compound  space group  functional  perceptual lightness L*  color coordinate a*  CIELAB b*  CIE 1976 a,b chroma
Pd₃Pt₄Ge  #139  r²SCAN  86  2  5  6